Computed values

Q: What does SCC-DFTB (tight binding) give for Si-III?
A: The cell volume V is 296.3 Å³ and the number of atoms in the cell is 16.

Q: What does PET-OMAD-S (machine-learned potential) give for Ti₂NbAl₃ (P3̄m1)?
A: The cell volume V (6 atoms) is 96.60 Å³.

Task: estimate the optB86b-vdW result for orthorhombic GeSe.
Answer: cell volume V (8 atoms) 186.0 Å³ and volume per atom 23.25 Å³

Task: estimate the PBE+D3(BJ) result for trigonal Te (P3121).
Answer: cell volume V (3 atoms) 96.08 Å³

Q: What does PET-OMat-S (machine-learned potential) give for Ir₃Au₂ (R3̄m)?
A: The cell volume V (hexagonal axes, Z = 3) is 236.6 Å³ and the volume per atom is 15.77 Å³.

Q: What does MACE-MPA-0 (machine-learned potential) give for Li₃NpS₄ (C2/c)?
A: The cell volume V (32 atoms) is 605.0 Å³.

Q: What does DFT (PBE) give for Ca₂TiTaO₆ (I4/m)?
A: The cell volume V (20 atoms) is 241.6 Å³ and the volume per atom is 12.08 Å³.

Task: estimate the r2SCAN+rVV10 result for CsSrIrCl₆ (P312).
Answer: cell volume V 303.8 Å³ and number of formula units Z 1

Task: estimate the r2SCAN+U result for TlCo₂Cl₆ (P3̄1m).
Answer: cell volume V 214.5 Å³ and number of formula units Z 1

Task: estimate the bond-order (force field) result for ZnCd₅Te₆ (P31m).
Answer: cell volume V 394.3 Å³ and number of formula units Z 1

Q: What does PBE+U give for SrTiO₃ (Amm2) (remark: doubtful)?
A: The cell volume V (10 atoms) is 123.8 Å³.

Task: estimate the DFT (r2SCAN) result for Mn₂CoIr (I4̄m2).
Answer: cell volume V (Z = 2) 104.6 Å³

Q: What does PET-OMat-S (machine-learned potential) give for Ag₂ZnGe (F4̄3m)?
A: The cell volume V is 281.7 Å³, the number of formula units Z is 4 and the volume per atom is 17.61 Å³.

Task: estimate the r2SCAN+U result for Cr2GeO4F2 (Pnma).
Answer: cell volume V 395.3 Å³, number of atoms in the cell 36 and volume per atom 10.98 Å³

Q: What does r2SCAN+rVV10 give for CsCuPaTe₃ (Cmcm)?
A: The cell volume V (24 atoms) is 843.8 Å³.

Q: What does DFT (r2SCAN) give for Sr₂MgCdAs₂Se (R3m)?
A: The cell volume V (hexagonal axes) is 566.4 Å³ and the number of atoms in the cell is 21.

Q: What does N12 give for CuAgZnSiS2Te2 (C2)?
A: The cell volume V is 369.7 Å³ and the number of formula units Z is 2.

Q: What does DFT (r2SCAN) give for KBaPtAs (Pnma)?
A: The cell volume V (Z = 4) is 439.2 Å³ and the volume per atom is 27.45 Å³.

Task: estimate the r2SCAN+rVV10 result for K₂NaIn₃Cl₆ (C2/m).
Answer: cell volume V (Z = 2) 692.4 Å³

Task: estimate the DFT (PBEsol) result for Zr₄Co (Ibam).
Answer: cell volume V (20 atoms) 395.8 Å³

Q: What does rVV10 give for SnS₂ (R3̄m)?
A: The cell volume V (hexagonal axes, Z = 3) is 215.9 Å³.

Task: estimate the PET-OMat-S (machine-learned potential) result for TiMo₂Ni (R3̄m).
Answer: cell volume V (hexagonal axes, 12 atoms) 179.5 Å³ and volume per atom 14.96 Å³

Q: What does DFT (r2SCAN) give for Mo2CuRh (Pmm2)?
A: The cell volume V (Z = 1) is 56.24 Å³ and the volume per atom is 14.06 Å³.

Q: What does DFT (r2SCAN) give for chalcopyrite BeSiAs₂?
A: The cell volume V is 303.4 Å³, the number of formula units Z is 4 and the volume per atom is 18.96 Å³.

Task: estimate the DFT (r2SCAN) result for FrUTaO6 (P2/c).
Answer: cell volume V (36 atoms) 634.3 Å³

Task: estimate the DFT (r2SCAN) result for Sr₃Ir₄Si₄ (I4̄3m).
Answer: cell volume V 432.3 Å³ and number of atoms in the cell 22

Q: What does r2SCAN+rVV10 give for AuAg₄In (Cmmm)?
A: The cell volume V is 211.8 Å³, the number of atoms in the cell is 12 and the volume per atom is 17.65 Å³.

Task: estimate the DFT (r2SCAN) result for Zr₂BiSb₃ (Fmm2).
Answer: cell volume V 599.7 Å³ and number of formula units Z 4

Q: What does DFT (r2SCAN) give for SmMoO4 (I41/amd)?
A: The cell volume V (24 atoms) is 378.2 Å³ and the volume per atom is 15.76 Å³.

Task: estimate the DFT (r2SCAN) result for BiPtTe (P3m1).
Answer: cell volume V (Z = 1) 79.74 Å³

Q: What does DFT (r2SCAN) give for NaEuW₂O₆ (Imm2)?
A: The cell volume V (20 atoms) is 241.4 Å³.

Task: estimate the DFT (r2SCAN) result for Rb₂LaCl₅ (Pnma).
Answer: cell volume V (32 atoms) 986.6 Å³